Simulation summary

LaSnGe [Cmcm] by r²SCAN -> atomic volume 27.5 Å³ per atom
VGe₂ [Fddd] by PBEsol -> atomic volume 14.3 Å³ per atom